Simulation summary

crystal; space group; system; functional; result
lithium aluminum silicide (LiAlSi); F4̄3m, No. 216; -; r²SCAN; "ratio of the best direction's lattice thermal conductivity to the worst's at 300 K by the Boltzmann equation in r2SCAN 1.00; lattice thermal conductivity in its worst direction at 300 K by the Boltzmann equation in r2SCAN 20.18 W/(m K); mean width of the phonons, as a share of their frequency, at 300 K by the Boltzmann equation in r2SCAN 0.7 %; lattice thermal conductivity in its best direction at 300 K by the Boltzmann equation in r2SCAN 20.18 W/(m K); free path beyond which half of the heat is carried at 300 K by the Boltzmann equation in r2SCAN 34.9 nm; mean lattice thermal conductivity with one isotope of each element at 300 K by the Boltzmann equation in r2SCAN 20.75 W/(m K)"
rubidium calcium iodide (RbCaI₃); Pnma, No. 62; temperature: 300; r²SCAN; "ratio of the best direction's lattice thermal conductivity to the worst's at 300 K by the Boltzmann equation in r2SCAN 1.28; share of the lattice thermal conductivity that is tunnelling between modes at 300 K by the Boltzmann equation in r2SCAN 35 %; share of the heat-carrying phonons' scattering that is by four-phonon collisions at 300 K by the Boltzmann equation in r2SCAN 25 %"
thallium yttrium selenide (TlYSe₂); R3̄m, No. 166; temperature: 300; r²SCAN; "ratio of the best direction's lattice thermal conductivity to the worst's at 300 K by the Boltzmann equation in r2SCAN 1.63; share of the lattice thermal conductivity that is tunnelling between modes at 300 K by the Boltzmann equation in r2SCAN 5 %; share of the heat-carrying phonons' scattering that is by four-phonon collisions at 300 K by the Boltzmann equation in r2SCAN 23 %"